Computed values

hybrid DFT (HSE06) run on Pb4STe3 (P4/mmm), -1% uniaxial strain along [001] finished: calculated smallest direct gap = 0.589 eV, energy relative to the unstrained cell = 1.331 meV/atom, uniaxial stress, positive in tension = -1.282 GPa
r²SCAN+U+rVV10 run on CsFe2Br8 (cesium iron bromide) (C2/m, no. 12) finished: mean Bader basin volume (Cs) = 37.7 Å³, mean Bader basin volume (Fe) = 12.0 Å³, mean Bader basin volume (Br) = 38.9 Å³